Calculated properties

formula  space group  case  theory  remark  result
corundum alumina  -  Agᵢ diffusion, 2+ charge state, unpaired electrons: 1  HSE06  -  migration barrier (in all three dimensions) 1.99 eV
GaN  -  Al migration by the interstitial mechanism, wurtzite, charge +3  CCSD(T) embedded in RPA+  this method missed its lab check  migration barrier (within the (0 0 1) plane) 1.35 eV
HfO2  Pca21  Co migration by the interstitial mechanism, polar orthorhombic, charge +3  HSE06  At the highest saddle the closed shell isn't the lowest electronic state; If the spin changes on the way, to 4 unpaired electrons, the barrier in r2SCAN could be as low as 2.86 eV; If the spin changes on the way, to 4 unpaired electrons, the barrier in HSE06 could be as low as 2.84 eV; If the spin changes on the way, to 2 unpaired electrons, the barrier in r2SCAN in the smaller cell could be as low as 3.11 eV  migration barrier (along [0 0 1]) 3.80 eV